Simulation summary

Crystal; Symmetry; Functional; Remark; Net magnetic moment [μB/formula unit]
WMoIr2Co4; Amm2; optB88-vdW; another spin order may be lower; 1.28
cubic rubidium trifluoromanganate; -; DFT (PBE); not the ground state; 5.0
K3BP2; P4/mbm; r2SCAN meta-GGA; -; 0.00
NaCaSiO3(OH); P2_1; r2SCAN+rVV10; -; 0.00
ScTaC2; I4_1/amd; r2SCAN meta-GGA; -; 0.00
alpha-VIr; Cmmm; r2SCAN+rVV10; -; 0.00
Ti5Si2O; C2/m; r2SCAN meta-GGA; the magnetic order is undecided; 0.83
rock-salt EuTe; Fm-3m; DFT (PBEsol); -; 7.0